| Formula | Symmetry | Functional | Remark | Result |
|---|---|---|---|---|
| WMoSe$_{4}$ | Cmm2, orthorhombic | r2SCAN and r2SCAN+rVV10 | signs depend on the cell's orientation | lattice-mediated part of the Pockels coefficient r$_{23}$ 0.10 pm/V; lattice-mediated part of the Pockels coefficient r$_{13}$ -0.11 pm/V; lattice-mediated part of the Pockels coefficient r$_{51}$ -0.10 pm/V; lattice-mediated part of the Pockels coefficient r$_{33}$ 0.14 pm/V; lattice-mediated part of the Pockels coefficient r$_{42}$ 0.01 pm/V |
| barium indate (Ba$_{2}$In$_{2}$O$_{5}$) | I$\bar{4}$2m, tetragonal | r2SCAN | signs depend on the cell's orientation | lattice-mediated part of the Pockels coefficient r$_{63}$ -5.44 pm/V; lattice-mediated part of the Pockels coefficient r$_{41}$ -3.58 pm/V |
| ZnAlON | Pca2$_{1}$, orthorhombic | r2SCAN | signs depend on the cell's orientation | lattice-mediated part of the Pockels coefficient r$_{33}$ -1.83 pm/V; lattice-mediated part of the Pockels coefficient r$_{51}$ 1.45 pm/V; lattice-mediated part of the Pockels coefficient r$_{13}$ 0.77 pm/V; lattice-mediated part of the Pockels coefficient r$_{23}$ -1.09 pm/V; lattice-mediated part of the Pockels coefficient r$_{42}$ 0.29 pm/V |
| BaCaGa$_{4}$O$_{8}$ | Imm2, orthorhombic | r2SCAN | signs depend on the cell's orientation | lattice-mediated part of the Pockels coefficient r$_{51}$ -1.13 pm/V; lattice-mediated part of the Pockels coefficient r$_{13}$ -0.95 pm/V; lattice-mediated part of the Pockels coefficient r$_{33}$ 0.53 pm/V; lattice-mediated part of the Pockels coefficient r$_{42}$ -0.50 pm/V; lattice-mediated part of the Pockels coefficient r$_{23}$ -0.46 pm/V |
| Ba$_{5}$In$_{4}$Te$_{4}$S$_{7}$ | Imm2, orthorhombic | r2SCAN and r2SCAN+rVV10 | signs depend on the cell's orientation | lattice-mediated part of the Pockels coefficient r$_{23}$ -1.06 pm/V; lattice-mediated part of the Pockels coefficient r$_{42}$ -0.66 pm/V; lattice-mediated part of the Pockels coefficient r$_{33}$ 0.19 pm/V; lattice-mediated part of the Pockels coefficient r$_{13}$ -0.53 pm/V; lattice-mediated part of the Pockels coefficient r$_{51}$ -0.45 pm/V |
| Ag2MgSnS4 | P-42m | r2SCAN | signs depend on the cell's orientation | lattice-mediated part of the Pockels coefficient r$_{41}$ 1.87 pm/V; lattice-mediated part of the Pockels coefficient r$_{63}$ 0.68 pm/V |
| CdZnTe$_{2}$ | Cm, monoclinic | r2SCAN and r2SCAN+rVV10 | signs depend on the cell's orientation | lattice-mediated part of the Pockels coefficient r$_{51}$ 0.54 pm/V; lattice-mediated part of the Pockels coefficient r$_{13}$ 0.34 pm/V; lattice-mediated part of the Pockels coefficient r$_{11}$ 0.17 pm/V; lattice-mediated part of the Pockels coefficient r$_{21}$ -0.42 pm/V; lattice-mediated part of the Pockels coefficient r$_{33}$ -0.37 pm/V; lattice-mediated part of the Pockels coefficient r$_{62}$ -0.30 pm/V |
| Sm3CuSnS7 | P63 | r2SCAN | signs depend on the cell's orientation | lattice-mediated part of the Pockels coefficient r$_{33}$ 1.33 pm/V; lattice-mediated part of the Pockels coefficient r$_{13}$ -0.90 pm/V; lattice-mediated part of the Pockels coefficient r$_{51}$ -0.83 pm/V; lattice-mediated part of the Pockels coefficient r$_{41}$ -0.08 pm/V |
| Na$_{2}$ZnGe$_{2}$S$_{6}$ | Cc, monoclinic | r2SCAN | signs depend on the cell's orientation | lattice-mediated part of the Pockels coefficient r$_{62}$ 0.44 pm/V; lattice-mediated part of the Pockels coefficient r$_{21}$ 0.52 pm/V; lattice-mediated part of the Pockels coefficient r$_{11}$ 0.35 pm/V; lattice-mediated part of the Pockels coefficient r$_{13}$ -0.31 pm/V; lattice-mediated part of the Pockels coefficient r$_{51}$ -0.30 pm/V; lattice-mediated part of the Pockels coefficient r$_{53}$ 0.06 pm/V |
| Sc$_{2}$(SeO$_{3}$)$_{3}$·3H$_{2}$O | R3c, rhombohedral | r2SCAN | signs depend on the cell's orientation | lattice-mediated part of the Pockels coefficient r$_{33}$ 3.54 pm/V; lattice-mediated part of the Pockels coefficient r$_{13}$ -0.78 pm/V; lattice-mediated part of the Pockels coefficient r$_{51}$ 0.07 pm/V; lattice-mediated part of the Pockels coefficient r$_{22}$ -0.01 pm/V |
| W$_{2}$MoSe$_{4}$S$_{2}$ | P3m1, trigonal | r2SCAN and r2SCAN+rVV10 | signs depend on the cell's orientation | lattice-mediated part of the Pockels coefficient r$_{33}$ 0.01 pm/V; lattice-mediated part of the Pockels coefficient r$_{22}$ 0.00 pm/V; lattice-mediated part of the Pockels coefficient r$_{51}$ -0.03 pm/V; lattice-mediated part of the Pockels coefficient r$_{13}$ 0.00 pm/V |
| AuGeP | C2, monoclinic | r2SCAN | signs depend on the cell's orientation | lattice-mediated part of the Pockels coefficient r$_{32}$ -0.24 pm/V; lattice-mediated part of the Pockels coefficient r$_{43}$ 0.21 pm/V; lattice-mediated part of the Pockels coefficient r$_{12}$ -0.72 pm/V; lattice-mediated part of the Pockels coefficient r$_{22}$ -0.64 pm/V; lattice-mediated part of the Pockels coefficient r$_{61}$ 0.03 pm/V; lattice-mediated part of the Pockels coefficient r$_{63}$ 0.04 pm/V |
| CdGa$_{4}$P$_{4}$S | R3m, rhombohedral | r2SCAN | signs depend on the cell's orientation | lattice-mediated part of the Pockels coefficient r$_{33}$ 0.53 pm/V; lattice-mediated part of the Pockels coefficient r$_{22}$ -0.38 pm/V; lattice-mediated part of the Pockels coefficient r$_{51}$ -0.15 pm/V; lattice-mediated part of the Pockels coefficient r$_{13}$ -0.23 pm/V |
| Na$_{5}$Pr$_{4}$Ge$_{4}$O$_{16}$F | I$\bar{4}$, tetragonal | r2SCAN | signs depend on the cell's orientation | lattice-mediated part of the Pockels coefficient r$_{63}$ 0.73 pm/V; lattice-mediated part of the Pockels coefficient r$_{13}$ -0.40 pm/V; lattice-mediated part of the Pockels coefficient r$_{51}$ 0.10 pm/V; lattice-mediated part of the Pockels coefficient r$_{41}$ 0.24 pm/V |
| Ag$_{2}$GeSeS$_{2}$ | Cmc2$_{1}$, orthorhombic | r2SCAN | signs depend on the cell's orientation | lattice-mediated part of the Pockels coefficient r$_{33}$ -2.18 pm/V; lattice-mediated part of the Pockels coefficient r$_{51}$ 2.79 pm/V; lattice-mediated part of the Pockels coefficient r$_{13}$ 1.43 pm/V; lattice-mediated part of the Pockels coefficient r$_{23}$ 1.15 pm/V; lattice-mediated part of the Pockels coefficient r$_{42}$ 0.98 pm/V |
| TiP$_{2}$S$_{6}$ | Fdd2, orthorhombic | r2SCAN and r2SCAN+rVV10 | signs depend on the cell's orientation | lattice-mediated part of the Pockels coefficient r$_{23}$ 4.08 pm/V; lattice-mediated part of the Pockels coefficient r$_{33}$ -5.04 pm/V; lattice-mediated part of the Pockels coefficient r$_{42}$ 2.67 pm/V; lattice-mediated part of the Pockels coefficient r$_{13}$ 3.63 pm/V; lattice-mediated part of the Pockels coefficient r$_{51}$ 0.97 pm/V |
| magnesium sulfide (MgS) | R3m, rhombohedral | r2SCAN | signs depend on the cell's orientation | lattice-mediated part of the Pockels coefficient r$_{33}$ 1.29 pm/V; lattice-mediated part of the Pockels coefficient r$_{13}$ -0.49 pm/V; lattice-mediated part of the Pockels coefficient r$_{51}$ -0.42 pm/V; lattice-mediated part of the Pockels coefficient r$_{22}$ 0.12 pm/V |
| YAl$_{7}$N$_{8}$ | Cm, monoclinic | r2SCAN | signs depend on the cell's orientation | lattice-mediated part of the Pockels coefficient r$_{11}$ 1.26 pm/V; lattice-mediated part of the Pockels coefficient r$_{23}$ -0.32 pm/V; lattice-mediated part of the Pockels coefficient r$_{42}$ -0.32 pm/V; lattice-mediated part of the Pockels coefficient r$_{33}$ 0.37 pm/V; lattice-mediated part of the Pockels coefficient r$_{21}$ -0.64 pm/V; lattice-mediated part of the Pockels coefficient r$_{13}$ 0.08 pm/V |
| AgGaTeSe | I2$_{1}$2$_{1}$2$_{1}$, orthorhombic | r2SCAN and r2SCAN+rVV10 | signs depend on the cell's orientation | lattice-mediated part of the Pockels coefficient r$_{41}$ -0.84 pm/V; lattice-mediated part of the Pockels coefficient r$_{52}$ -0.69 pm/V; lattice-mediated part of the Pockels coefficient r$_{63}$ -0.19 pm/V |
| Y3CuGeS7 | P63 | r2SCAN | signs depend on the cell's orientation | lattice-mediated part of the Pockels coefficient r$_{33}$ 0.76 pm/V; lattice-mediated part of the Pockels coefficient r$_{13}$ -1.07 pm/V; lattice-mediated part of the Pockels coefficient r$_{51}$ -0.31 pm/V; lattice-mediated part of the Pockels coefficient r$_{41}$ -0.04 pm/V |
| Ca$_{2}$VO$_{3}$(AsO$_{4}$) | Cm, monoclinic | r2SCAN | signs depend on the cell's orientation | lattice-mediated part of the Pockels coefficient r$_{11}$ -1.28 pm/V; lattice-mediated part of the Pockels coefficient r$_{13}$ 0.82 pm/V; lattice-mediated part of the Pockels coefficient r$_{51}$ 0.24 pm/V; lattice-mediated part of the Pockels coefficient r$_{62}$ 0.62 pm/V; lattice-mediated part of the Pockels coefficient r$_{42}$ 0.72 pm/V; lattice-mediated part of the Pockels coefficient r$_{23}$ 0.63 pm/V |
| austinite calcium zinc arsenate hydroxide | - | r2SCAN | signs depend on the cell's orientation | lattice-mediated part of the Pockels coefficient r$_{41}$ -0.06 pm/V; lattice-mediated part of the Pockels coefficient r$_{52}$ -0.08 pm/V; lattice-mediated part of the Pockels coefficient r$_{63}$ -0.10 pm/V |
| PZT 50/50 (Pb$_{2}$ZrTiO$_{6}$) | P4mm, tetragonal | r2SCAN | signs depend on the cell's orientation | lattice-mediated part of the Pockels coefficient r$_{51}$ 27.0 pm/V; lattice-mediated part of the Pockels coefficient r$_{13}$ 5.78 pm/V; lattice-mediated part of the Pockels coefficient r$_{33}$ 3.99 pm/V |
| gallium selenide (GaSe) | P$\bar{6}$m2, hexagonal | r2SCAN and r2SCAN+rVV10 | signs depend on the cell's orientation | lattice-mediated part of the Pockels coefficient r$_{22}$ -0.04 pm/V |
| Si$_{2}$SeS$_{3}$ | Cm, monoclinic | r2SCAN and r2SCAN+rVV10 | signs depend on the cell's orientation | lattice-mediated part of the Pockels coefficient r$_{11}$ 0.01 pm/V; lattice-mediated part of the Pockels coefficient r$_{33}$ -0.05 pm/V; lattice-mediated part of the Pockels coefficient r$_{13}$ -0.01 pm/V; lattice-mediated part of the Pockels coefficient r$_{23}$ -0.02 pm/V; lattice-mediated part of the Pockels coefficient r$_{53}$ 0.03 pm/V; lattice-mediated part of the Pockels coefficient r$_{62}$ 0.00 pm/V |
| Ca$_{3}$MoN$_{4}$ | Pmn2$_{1}$, orthorhombic | r2SCAN | signs depend on the cell's orientation | lattice-mediated part of the Pockels coefficient r$_{33}$ 0.91 pm/V; lattice-mediated part of the Pockels coefficient r$_{13}$ -0.79 pm/V; lattice-mediated part of the Pockels coefficient r$_{23}$ -0.62 pm/V; lattice-mediated part of the Pockels coefficient r$_{51}$ -0.24 pm/V; lattice-mediated part of the Pockels coefficient r$_{42}$ 0.11 pm/V |
| Nb$_{2}$Co$_{2}$InSb | I$\bar{4}$2d, tetragonal | r2SCAN | signs depend on the cell's orientation | lattice-mediated part of the Pockels coefficient r$_{63}$ 0.94 pm/V; lattice-mediated part of the Pockels coefficient r$_{41}$ 0.92 pm/V |
| YTa(PO$_{4}$)$_{2}$(SO$_{4}$) | Cc, monoclinic | r2SCAN | signs depend on the cell's orientation | lattice-mediated part of the Pockels coefficient r$_{11}$ -2.24 pm/V; lattice-mediated part of the Pockels coefficient r$_{33}$ 0.91 pm/V; lattice-mediated part of the Pockels coefficient r$_{21}$ 0.61 pm/V; lattice-mediated part of the Pockels coefficient r$_{23}$ -1.05 pm/V; lattice-mediated part of the Pockels coefficient r$_{42}$ -0.70 pm/V; lattice-mediated part of the Pockels coefficient r$_{13}$ 0.01 pm/V |
| K$_{2}$Zn$_{2}$Si$_{8}$O$_{19}$ | C2, monoclinic | r2SCAN | signs depend on the cell's orientation | lattice-mediated part of the Pockels coefficient r$_{12}$ -0.79 pm/V; lattice-mediated part of the Pockels coefficient r$_{43}$ -0.18 pm/V; lattice-mediated part of the Pockels coefficient r$_{22}$ 0.13 pm/V; lattice-mediated part of the Pockels coefficient r$_{32}$ -0.07 pm/V; lattice-mediated part of the Pockels coefficient r$_{61}$ -0.16 pm/V; lattice-mediated part of the Pockels coefficient r$_{52}$ -0.18 pm/V |